Simulation summary

crystal	space group	theory	calculated density [g/cm^3]	ΔE vs. competing phases [meV atom⁻¹]
tetragonal BrCu2S	#122	HSE06+D3	5.06	91